First-principles data

[DFT-LDA] L12 Al3Ta: unit cell volume = 60.63 Å³, number of atoms in the cell = 4
[DFT (PBEsol)] ZrHfSi2O8 (No. 119): unit-cell volume = 259.4 Å³, number of formula units Z = 2
[PBE+U] PbNiGd (No. 62): cell volume = 263.2 Å³, number of formula units Z = 4
[HSE06+D3] HfO2 (No. 148): unit-cell volume (hexagonal axes, 54 atoms) = 656.1 Å³